formula, space group, method, result
CaAu2F8, P4/mcc, r²SCAN, electron Frohlich coupling 5.01; electron polaron binding 230 meV; mean longitudinal polar phonon 43 meV
O₈SeTe₃, P-1, r2SCAN+rVV10 and r2SCAN, electron Frohlich coupling 3.15; electron polaron binding 187 meV; electron polaron mass 3.4 m_e; hole Frohlich coupling 3.92; hole polaron binding 238 meV; hole polaron mass 6.6 m_e
AlF₉Y₂, P-3m1, r²SCAN, electron Frohlich coupling 4.96; electron polaron binding 272 meV; electron polaron mass 2.5 m_e; hole Frohlich coupling 14.6; mean longitudinal polar phonon 51 meV
KMoO₆P, Fddd, r²SCAN, electron Frohlich coupling 8.59; hole Frohlich coupling 8.33; mean longitudinal polar phonon 56 meV
NaO₅TeV, P2₁/c, r²SCAN, electron Frohlich coupling 6.35; hole Frohlich coupling 5.79; mean longitudinal polar phonon 55 meV
Cu2ZnGeSe4, I-4, r²SCAN, electron Frohlich coupling 0.075; electron polaron binding 2.1 meV; electron polaron mass 0.063 m_e; hole Frohlich coupling 0.184; hole polaron binding 5.1 meV; mean longitudinal polar phonon 28 meV
CdGaSSb, R3m, r2SCAN+rVV10 and r2SCAN, electron Frohlich coupling 0.185; electron polaron binding 5.9 meV; electron polaron mass 0.11 m_e; hole Frohlich coupling 0.335; hole polaron binding 11 meV; hole polaron mass 0.39 m_e
RbC₄O₂N₂H₃S, C2/m, r²SCAN, electron Frohlich coupling 6.79; hole Frohlich coupling 6.45; mean longitudinal polar phonon 30 meV
AlGaMgTe₄, I-4, r2SCAN+rVV10 and r2SCAN, electron Frohlich coupling 0.470; electron polaron binding 14 meV; electron polaron mass 0.38 m_e; mean longitudinal polar phonon 29 meV
Tl6SBr4, P4/mnc, r2SCAN+rVV10 and r2SCAN, electron Frohlich coupling 1.69; electron polaron binding 30 meV; electron polaron mass 0.41 m_e; hole Frohlich coupling 1.91; hole polaron binding 34 meV; hole polaron mass 0.49 m_e
Se₂Si, P2₁/c, r2SCAN+rVV10 and r2SCAN, electron Frohlich coupling 0.676; electron polaron binding 31 meV; mean longitudinal polar phonon 46 meV
PtS₂, Fd-3m, r²SCAN, electron Frohlich coupling 0.102; electron polaron binding 4.0 meV; electron polaron mass 0.40 m_e; mean longitudinal polar phonon 40 meV
BaO₁₄P₄Rh₂, P-1, r²SCAN, electron Frohlich coupling 4.49; electron polaron binding 267 meV; hole Frohlich coupling 5.96; mean longitudinal polar phonon 56 meV
Se₂Te, C2, r2SCAN+rVV10 and r2SCAN, electron Frohlich coupling 0.150; electron polaron binding 2.4 meV; electron polaron mass 0.15 m_e; mean longitudinal polar phonon 16 meV
PtGeSe, Pca21, r²SCAN, electron Frohlich coupling 0.109; electron polaron binding 2.8 meV; electron polaron mass 0.18 m_e; hole Frohlich coupling 0.153; hole polaron binding 4.0 meV; hole polaron mass 0.32 m_e
B₆BrK₃O₁₀, R3m, r²SCAN, electron Frohlich coupling 2.40; electron polaron binding 154 meV; electron polaron mass 0.82 m_e; hole Frohlich coupling 13.5; mean longitudinal polar phonon 62 meV
Ruddlesden–Popper Ba₃O₇Zr₂, -, r²SCAN, electron Frohlich coupling 2.62; electron polaron binding 174 meV; electron polaron mass 1.3 m_e; mean longitudinal polar phonon 64 meV
ZnAlF5·2H2O, Imma, r²SCAN, electron Frohlich coupling 4.06; electron polaron binding 239 meV; electron polaron mass 1.4 m_e; hole Frohlich coupling 13.6; mean longitudinal polar phonon 56 meV
AgPSe₃, C2/m, r2SCAN+rVV10 and r2SCAN, electron Frohlich coupling 0.523; electron polaron binding 9.6 meV; electron polaron mass 0.63 m_e; hole Frohlich coupling 0.559; hole polaron binding 10 meV; hole polaron mass 0.74 m_e
BaIn₂O₄, P2₁/m, r²SCAN, electron Frohlich coupling 1.65; electron polaron binding 93 meV; electron polaron mass 0.46 m_e; hole Frohlich coupling 4.15; hole polaron binding 244 meV
Bi₂C₄O₆, C2/m, r2SCAN+rVV10 and r2SCAN, electron Frohlich coupling 4.76; electron polaron binding 266 meV; hole Frohlich coupling 2.48; hole polaron binding 135 meV; hole polaron mass 1.4 m_e; mean longitudinal polar phonon 53 meV
Li₂NiO₃, C2/m, r2SCAN+U, electron Frohlich coupling 1.75; electron polaron binding 116 meV; electron polaron mass 2.4 m_e; hole Frohlich coupling 2.04; hole polaron binding 136 meV; hole polaron mass 3.5 m_e
Se₆Sn₂Te, C2/m, r2SCAN+rVV10 and r2SCAN, electron Frohlich coupling 0.825; electron polaron binding 17 meV; electron polaron mass 0.41 m_e; hole Frohlich coupling 0.999; hole polaron binding 20 meV; hole polaron mass 0.67 m_e
S₆Sb₃Y, P2₁/m, r2SCAN+rVV10 and r2SCAN, electron Frohlich coupling 1.48; electron polaron binding 37 meV; electron polaron mass 0.70 m_e; hole Frohlich coupling 1.91; hole polaron binding 48 meV; hole polaron mass 1.3 m_e
SrSe3, P-421m, r2SCAN+rVV10 and r2SCAN, electron Frohlich coupling 1.51; electron polaron binding 28 meV; electron polaron mass 0.94 m_e; hole Frohlich coupling 2.06; hole polaron binding 38 meV; hole polaron mass 2.0 m_e
18H-CSi, -, r²SCAN, electron Frohlich coupling 0.474; electron polaron binding 58 meV; electron polaron mass 0.61 m_e; mean longitudinal polar phonon 121 meV
ordered Sr₀.₅Ca₁.₅Si, Pmc2₁, r²SCAN, electron Frohlich coupling 0.507; electron polaron binding 15 meV; electron polaron mass 0.29 m_e; hole Frohlich coupling 0.854; hole polaron binding 25 meV; hole polaron mass 0.76 m_e
O₅Se₂, P2₁/c, r2SCAN+rVV10 and r2SCAN, electron Frohlich coupling 4.27; electron polaron binding 248 meV; hole Frohlich coupling 4.50; hole polaron binding 265 meV; hole polaron mass 8.5 m_e; mean longitudinal polar phonon 56 meV
AgS₂Y, P-42₁m, r²SCAN, electron Frohlich coupling 1.15; electron polaron binding 43 meV; electron polaron mass 0.60 m_e; hole Frohlich coupling 1.36; hole polaron binding 51 meV; hole polaron mass 0.88 m_e
O₅SrTeZn, C2/c, r²SCAN, electron Frohlich coupling 1.94; electron polaron binding 105 meV; electron polaron mass 0.53 m_e; mean longitudinal polar phonon 53 meV
P₂S₈Sr₃, R-3c, r2SCAN+rVV10 and r2SCAN, electron Frohlich coupling 3.38; electron polaron binding 83 meV; electron polaron mass 2.4 m_e; mean longitudinal polar phonon 24 meV
alpha-GeO₈P₂Sr, -, r²SCAN, electron Frohlich coupling 2.97; electron polaron binding 191 meV; electron polaron mass 1.2 m_e; hole Frohlich coupling 5.65; mean longitudinal polar phonon 62 meV